Task: estimate the CHGNet 0.3.0 (machine-learned potential) result for rock salt zinc(II) sulfide (space group Fm-3m) (initial structure: rock salt).
Answer: energy relative to the wurtzite structure 296.9 meV/atom